{"formula": "ZnPdSc", "sg": "Cmcm, no. 63", "xc": "DFT (r2SCAN)", "electron-phonon resistivity at 300 K [uOhm cm]": 17.0}
{"formula": "CuTe2", "sg": "Pa-3", "xc": "PBEsol + spin-orbit coupling", "electron-phonon resistivity at 300 K [uOhm cm]": 64.0}
{"formula": "ZnNiPtMg", "sg": "I-4m2, no. 119", "xc": "DFT-PBEsol", "electron-phonon resistivity at 300 K [uOhm cm]": 4.7}
{"formula": "InPdPr", "sg": "P-62m, no. 189", "xc": "DFT (r2SCAN)", "electron-phonon resistivity at 300 K [uOhm cm]": 76.0}
{"formula": "Tm2AlSi2", "sg": "Immm", "xc": "DFT (r2SCAN)", "electron-phonon resistivity at 300 K [uOhm cm]": 24.0}
{"formula": "CaIn", "sg": "I4/mmm", "xc": "DFT (r2SCAN)", "electron-phonon resistivity at 300 K [uOhm cm]": 25.0}
{"formula": "Pr2Cu2Sn3", "sg": "Cmcm", "xc": "DFT (r2SCAN)", "electron-phonon resistivity at 300 K [uOhm cm]": 49.0}
{"formula": "MoHfZr", "sg": "P3m1, no. 156", "xc": "DFT-PBEsol", "electron-phonon resistivity at 300 K [uOhm cm]": 57.2}
{"formula": "Nb2VZrN4", "sg": "P3m1, no. 156", "case": "keeping the ZrTaNb2N4 lattice", "xc": "DFT (r2SCAN)", "electron-phonon resistivity at 300 K [uOhm cm]": 55.0}
{"formula": "Au3Hf", "sg": "Pmmn, no. 59", "xc": "PBEsol + spin-orbit coupling", "electron-phonon resistivity at 300 K [uOhm cm]": 23.0}
{"formula": "InZn2CuSr", "sg": "Imm2, no. 44", "xc": "DFT (r2SCAN)", "electron-phonon resistivity at 300 K [uOhm cm]": 16.6}